First-principles data

r2SCAN run on a-Hf0.9Ti0.1O2/monolayer MoS2 insulator-semiconductor interface (remark: a learned potential made the glass; this method failed its lab check) finished: density of the dielectric = 8.658 g/cm^3, electronic contribution to the insulator's dielectric constant = 4.245
r2SCAN+rVV10 run on Ag4Cd3Sn2Se9 in P1, no spin finished: ΔHf = -0.39 eV/atom
r2SCAN run on NiAs-type titanium(II) sulfide finished: resistivity temperature coefficient α at 300 K = 0.39 % per K, resistivity ρ at T = 77 K = 5.5 μΩ·cm, 8 nm wire resistivity at 300 K along the best of three axes = 60 μΩ·cm, current-weighted average electron MFP ⟨ℓ⟩ at 300 K = 3.6 nm, Drude scattering time τ at 300 K = 8.5 fs, carrier thermal conductivity at 300 K according to the Wiedemann–Franz law = 14 W/(m·K)
r2SCAN run on Pd5Pt4Ge4 in I4/m finished: Bader volume averaged over Pd sites = 16.1 Å³, Bader volume averaged over Pt sites = 17.3 Å³, Bader volume averaged over Ge sites = 12.3 Å³
r2SCAN+rVV10 run on monolayer MoS2/Nb(110) interface (remark: the sheet didn't stay whole) finished: ideal work of separation (unrelaxed) = 2.41 J m⁻², interlayer distance = 1.97 Å, work function Φ of the contact = 4.68 eV, E_vac(with sheet) − E_vac(without sheet) = 0.213 eV
r2SCAN run on alpha-copper(II) orthovanadate in P-1 finished: maximum spin moment within an atomic sphere = 0.67 μ_B
r2SCAN+U, of the electrons alone, at long wavelengths run on tungsten(VI) oxide in Fd-3m finished: birefringence δ = 0.000, real part of the refractive index = 2.254 [experiment: WO3 (P21/c): size of the birefringence 0.42 (single crystal, 298 K, maximum birefringence, modified Chaulnes method), refractive index 2.3]
r2SCAN+rVV10 run on ZrTiGe2Te2 in P4mm finished: N(EF) including spin-orbit coupling = 0.22 per eV per atom
r2SCAN run on Co6RhIr in P-6m2 finished: ε2^inter(0.5 eV) = 51, ε2^inter(0.75 eV) = 35, ε2^inter(1 eV) = 30, ε2^inter(1.25 eV) = 40, ε2^inter(1.5 eV) = 49, ε2^inter(2 eV) = 37
r2SCAN+rVV10 run on AuGeTe4 in C2/m finished: Au 5d projected DOS at the Fermi level (states/eV per Au atom) = 0.17, Ge 4s projected DOS at the Fermi level (states/eV per Ge atom) = 0.14, Ge 4p projected DOS at the Fermi level (states/eV per Ge atom) = 0.17, Te 5s projected DOS at the Fermi level (states/eV per Te atom) = 0.023, Te 5p projected DOS at the Fermi level (states/eV per Te atom) = 0.54
r2SCAN run on Dy2RhSi3 in P63/mmc finished: spectral reflectance R(λ) at 450 nm = 45 %, spectral reflectance R(λ) at 550 nm = 49 %, spectral reflectance R(λ) at 633 nm = 51 %, spectral reflectance R(λ) at 650 nm = 51 %
PBEsol run on barium aluminum tantalate in Fm-3m finished: static dielectric constant ε0 = 23.6